First-principles data

| formula | space group | functional | remark | result |
|---|---|---|---|---|
| CuAm2(SO4)2(TeO3)2 | P-1 | r²SCAN shifted to the HSE06 gap | - | E_onset (direct absorption, α = 1/μm) 3.43 eV; computed excess of the optical onset over the energy gap 0.03 eV; direct absorption coefficient at 589 nm 0.00 per μm; limiting efficiency of a 0.5-micrometre-thick solar cell based on the direct absorption spectrum 1.5 % |
| Na3LaMn3O3(AsO4)3 | P63/m | r²SCAN+U shifted to the HSE06 gap | - | E_onset (direct absorption, α = 1/μm) 3.28 eV; computed excess of the optical onset over the energy gap 0.16 eV; E_onset (direct absorption, α = 10/μm) 3.83 eV; direct absorption coefficient at 589 nm 0.00 per μm; limiting efficiency of a 0.5-micrometre-thick solar cell based on the direct absorption spectrum 2.2 % |
| C8H10CuN8O6 | P-1 | r²SCAN+rVV10 shifted to the HSE06 gap | - | E_onset (direct absorption, α = 1/μm) 3.49 eV; computed excess of the optical onset over the energy gap 0.21 eV; E_onset (direct absorption, α = 10/μm) 4.30 eV; direct absorption coefficient at 589 nm 0.00 per μm; limiting efficiency of a 0.5-micrometre-thick solar cell based on the direct absorption spectrum 1.0 % |
| SmSeCl | Pmmn | r²SCAN+rVV10 shifted to the HSE06 gap | 4f levels left out | E_onset (direct absorption, α = 1/μm) 3.68 eV; computed excess of the optical onset over the energy gap 0.47 eV; E_onset (direct absorption, α = 10/μm) 3.79 eV; direct absorption coefficient at 589 nm 0.00 per μm; limiting efficiency of a 0.5-micrometre-thick solar cell based on the direct absorption spectrum 0.6 % |
| NiTiO3 | P1 | r²SCAN+U shifted to the HSE06 gap | - | E_onset (direct absorption, α = 1/μm) 3.80 eV; computed excess of the optical onset over the energy gap 0.15 eV; E_onset (direct absorption, α = 10/μm) 4.28 eV; direct absorption coefficient at 589 nm 0.00 per μm; limiting efficiency of a 0.5-micrometre-thick solar cell based on the direct absorption spectrum 0.3 % |
| Rb4PaF10 | C2/m | r²SCAN shifted to the HSE06 gap | - | E_onset (direct absorption, α = 1/μm) 4.58 eV; computed excess of the optical onset over the energy gap 0.67 eV; E_onset (direct absorption, α = 10/μm) 5.08 eV; direct absorption coefficient at 589 nm 0.00 per μm; limiting efficiency of a 0.5-micrometre-thick solar cell based on the direct absorption spectrum 0.0 % |
| MgTiF5 | C2/c | r²SCAN+U shifted to the HSE06 gap | - | E_onset (direct absorption, α = 1/μm) 5.24 eV; computed excess of the optical onset over the energy gap 1.68 eV; E_onset (direct absorption, α = 10/μm) 7.90 eV; direct absorption coefficient at 589 nm 0.00 per μm; limiting efficiency of a 0.5-micrometre-thick solar cell based on the direct absorption spectrum 0.0 % |
| CsRb2KI4 | P2/m | r²SCAN+rVV10 shifted to the HSE06 gap | - | E_onset (direct absorption, α = 1/μm) 4.91 eV; computed excess of the optical onset over the energy gap 0.02 eV; E_onset (direct absorption, α = 10/μm) 5.66 eV; direct absorption coefficient at 589 nm 0.00 per μm; limiting efficiency of a 0.5-micrometre-thick solar cell based on the direct absorption spectrum 0.0 % |
| Ba3SrTa2O9 | P-3m1 | r²SCAN shifted to the HSE06 gap | - | E_onset (direct absorption, α = 1/μm) 5.27 eV; computed excess of the optical onset over the energy gap 0.30 eV; E_onset (direct absorption, α = 10/μm) 5.52 eV; direct absorption coefficient at 589 nm 0.00 per μm; limiting efficiency of a 0.5-micrometre-thick solar cell based on the direct absorption spectrum 0.0 % |
| K3Mo4O13F·3H2O | P-1 | r²SCAN shifted to the HSE06 gap | - | E_onset (direct absorption, α = 1/μm) 4.76 eV; computed excess of the optical onset over the energy gap 0.01 eV; E_onset (direct absorption, α = 10/μm) 4.79 eV; direct absorption coefficient at 589 nm 0.00 per μm; limiting efficiency of a 0.5-micrometre-thick solar cell based on the direct absorption spectrum 0.0 % |
| Nd2Mo4O15 | P-1 | r²SCAN shifted to the HSE06 gap | 4f levels left out | E_onset (direct absorption, α = 1/μm) 3.92 eV; computed excess of the optical onset over the energy gap 0.06 eV; E_onset (direct absorption, α = 10/μm) 4.85 eV; direct absorption coefficient at 589 nm 0.00 per μm; limiting efficiency of a 0.5-micrometre-thick solar cell based on the direct absorption spectrum 0.1 % |
| CaSnTeO6 | P-31c | r²SCAN shifted to the HSE06 gap | - | E_onset (direct absorption, α = 1/μm) 5.03 eV; computed excess of the optical onset over the energy gap 0.41 eV; E_onset (direct absorption, α = 10/μm) 5.75 eV; direct absorption coefficient at 589 nm 0.00 per μm; limiting efficiency of a 0.5-micrometre-thick solar cell based on the direct absorption spectrum 0.0 % |
| Sr2LaPaO6 | P21/c | r²SCAN shifted to the HSE06 gap | - | E_onset (direct absorption, α = 1/μm) 6.10 eV; computed excess of the optical onset over the energy gap 0.68 eV; E_onset (direct absorption, α = 10/μm) 6.39 eV; direct absorption coefficient at 589 nm 0.00 per μm; limiting efficiency of a 0.5-micrometre-thick solar cell based on the direct absorption spectrum 0.0 % |
| BaThV2O8 | P-3m1 | r²SCAN shifted to the HSE06 gap | - | E_onset (direct absorption, α = 1/μm) 5.22 eV; computed excess of the optical onset over the energy gap 0.06 eV; E_onset (direct absorption, α = 10/μm) 5.33 eV; direct absorption coefficient at 589 nm 0.00 per μm; limiting efficiency of a 0.5-micrometre-thick solar cell based on the direct absorption spectrum 0.0 % |
| ZnTi2Sn2O7 | C2/c | r²SCAN+rVV10 shifted to the HSE06 gap | - | E_onset (direct absorption, α = 1/μm) 4.24 eV; computed excess of the optical onset over the energy gap 0.40 eV; E_onset (direct absorption, α = 10/μm) 4.34 eV; direct absorption coefficient at 589 nm 0.00 per μm; limiting efficiency of a 0.5-micrometre-thick solar cell based on the direct absorption spectrum 0.0 % |
| CH4N5Cl | Cc | r²SCAN+rVV10 shifted to the HSE06 gap | - | E_onset (direct absorption, α = 1/μm) 5.09 eV; computed excess of the optical onset over the energy gap 0.09 eV; E_onset (direct absorption, α = 10/μm) 5.31 eV; direct absorption coefficient at 589 nm 0.00 per μm; limiting efficiency of a 0.5-micrometre-thick solar cell based on the direct absorption spectrum 0.0 % |
| C9H12O3 | P-1 | r²SCAN+rVV10 shifted to the HSE06 gap | - | E_onset (direct absorption, α = 1/μm) 5.46 eV; computed excess of the optical onset over the energy gap 0.31 eV; E_onset (direct absorption, α = 10/μm) 6.22 eV; direct absorption coefficient at 589 nm 0.00 per μm; limiting efficiency of a 0.5-micrometre-thick solar cell based on the direct absorption spectrum 0.0 % |
| TlSr2Al2F11 | I4/mmm | r²SCAN shifted to the HSE06 gap | - | E_onset (direct absorption, α = 1/μm) 7.22 eV; computed excess of the optical onset over the energy gap 0.06 eV; E_onset (direct absorption, α = 10/μm) 7.22 eV; direct absorption coefficient at 589 nm 0.00 per μm; limiting efficiency of a 0.5-micrometre-thick solar cell based on the direct absorption spectrum 0.0 % |
| hexagonal Rb2MnF6 | - | r²SCAN+U shifted to the HSE06 gap | - | E_onset (direct absorption, α = 1/μm) 5.80 eV; computed excess of the optical onset over the energy gap 0.03 eV; E_onset (direct absorption, α = 10/μm) 6.56 eV; direct absorption coefficient at 589 nm 0.00 per μm; limiting efficiency of a 0.5-micrometre-thick solar cell based on the direct absorption spectrum 0.0 % |
| GdIrH6 | R-3m | r²SCAN shifted to the HSE06 gap | - | E_onset (direct absorption, α = 1/μm) 3.32 eV; computed excess of the optical onset over the energy gap 0.33 eV; E_onset (direct absorption, α = 10/μm) 3.94 eV; direct absorption coefficient at 589 nm 0.00 per μm; limiting efficiency of a 0.5-micrometre-thick solar cell based on the direct absorption spectrum 2.1 % |
| Ba2La(CO3)3F | P21/m | r²SCAN shifted to the HSE06 gap | - | E_onset (direct absorption, α = 1/μm) 6.95 eV; computed excess of the optical onset over the energy gap 0.35 eV; E_onset (direct absorption, α = 10/μm) 8.09 eV; direct absorption coefficient at 589 nm 0.00 per μm; limiting efficiency of a 0.5-micrometre-thick solar cell based on the direct absorption spectrum 0.0 % |
| Li2In(HPO4)(PO4) | P21 | r²SCAN shifted to the HSE06 gap | - | E_onset (direct absorption, α = 1/μm) 6.92 eV; computed excess of the optical onset over the energy gap 0.78 eV; E_onset (direct absorption, α = 10/μm) 7.36 eV; direct absorption coefficient at 589 nm 0.00 per μm; limiting efficiency of a 0.5-micrometre-thick solar cell based on the direct absorption spectrum 0.0 % |
| CsYMnSe3 | Cmcm | r²SCAN+rVV10 shifted to the HSE06 gap | - | E_onset (direct absorption, α = 1/μm) 3.17 eV; computed excess of the optical onset over the energy gap 0.18 eV; E_onset (direct absorption, α = 10/μm) 3.27 eV; direct absorption coefficient at 589 nm 0.00 per μm; limiting efficiency of a 0.5-micrometre-thick solar cell based on the direct absorption spectrum 3.1 % |
| LiBa3TaO6 | R-3c | r²SCAN shifted to the HSE06 gap | - | E_onset (direct absorption, α = 1/μm) 5.03 eV; computed excess of the optical onset over the energy gap 0.17 eV; E_onset (direct absorption, α = 10/μm) 5.57 eV; direct absorption coefficient at 589 nm 0.00 per μm; limiting efficiency of a 0.5-micrometre-thick solar cell based on the direct absorption spectrum 0.0 % |